Simulation summary

hexagonal Bi$_{2}$S$_{3}$ (bismuth sulfide) (P6$_{3}$mc, no. 186), temperature: 300, bands: hse06, carriers: electrons, doping: 19 | r2SCAN's bands fitted to HSE06's (with spin-orbit coupling) | band gap used in the calculation (HSE06 with spin-orbit coupling): 0.71 eV
Li2MgSiS4 (Pmn21) | r2SCAN's bands fitted to HSE06's (with spin-orbit coupling) | band gap used in the calculation (HSE06 with spin-orbit coupling): 4.49 eV
delafossite CuAlO2 (R-3m), temperature: 300, bands: hse06, carriers: holes, doping: 19 | r2SCAN's bands fitted to HSE06's (with spin-orbit coupling) | band gap used in the calculation (HSE06 with spin-orbit coupling): 3.47 eV